Calculated properties

InGa4N3Sb2 (space group Cm) was studied in SevenNet-0 (machine-learned potential), where its volume of the conventional unit cell equals 425.9 Å³, its number of formula units Z equals 2 and its volume per atom equals 21.29 Å³.